Simulation summary

r²SCAN predicts that Al2W2O7 [C2/m] has a volume of the unit cell of 243.3 Å³, a number of atoms in the cell of 22 and a volume per atom of 11.06 Å³. LDA gives Ca₂N₂S [C2/c, monoclinic] a volume of the unit cell (Z = 4) of 322.9 Å³. r²SCAN predicts that Tl₆WO₁₂ [R3̄, rhombohedral] has a volume of the unit cell (hexagonal axes, Z = 3) of 776.9 Å³. HSE gives Ag4Au5Zn [P2/m] a volume of the unit cell of 172.6 Å³, a number of atoms in the cell of 10 and a volume per atom of 17.26 Å³. revPBE gives Y2AlSnSi2 [C2/m] a volume of the unit cell of 259.0 Å³, a number of formula units Z of 2 and a volume per atom of 21.58 Å³. PET-OMat-S+D3(BJ) (machine-learned potential) predicts that NaZnTeH [R-3m] has a volume of the unit cell (hexagonal axes) of 498.4 Å³ and a number of atoms in the cell of 24. r²SCAN gives EuSe2 [I4/mcm] a volume of the unit cell (Z = 4) of 313.4 Å³ and a volume per atom of 26.12 Å³. r²SCAN predicts that In₅GaAs₄Sb₂ [P3m1, trigonal] has a volume of the unit cell (Z = 1) of 356.9 Å³. PBE+U gives Co₂Cr₃NiO₈ [R3̄m, rhombohedral] a volume of the unit cell (hexagonal axes, 42 atoms) of 446.9 Å³. SevenNet-l3i5 (machine-learned potential) gives YMn₂O₄ [R3̄m, rhombohedral] a volume of the unit cell (hexagonal axes) of 555.6 Å³, a number of atoms in the cell of 42 and a volume per atom of 13.23 Å³. r²SCAN predicts that CaMg₂AsP [Pnma, orthorhombic] has a volume of the unit cell (20 atoms) of 457.4 Å³. r2SCAN+rVV10 predicts that WTeO6 [R-3] has a volume of the unit cell (hexagonal axes) of 283.9 Å³, a number of atoms in the cell of 24 and a volume per atom of 11.83 Å³. rev-vdW-DF2 predicts that W₄Se₅Te₃ [P3m1, trigonal] has a volume of the unit cell of 270.1 Å³, a number of formula units Z of 1 and a volume per atom of 22.51 Å³. LDA predicts that TaNbO₅ [Pmc2₁, orthorhombic] has a volume of the unit cell of 226.1 Å³, a number of atoms in the cell of 14 and a volume per atom of 16.15 Å³. r²SCAN gives Y₄Rh₇Ge₆ [Cmmm, orthorhombic] a volume of the unit cell of 583.8 Å³, a number of atoms in the cell of 34 and a volume per atom of 17.17 Å³. Stillinger-Weber (force field) predicts that ordered ZnTe₀.₇₅S₀.₂₅ [P1, triclinic] has a volume of the unit cell of 208.8 Å³, a number of atoms in the cell of 8 and a volume per atom of 26.10 Å³.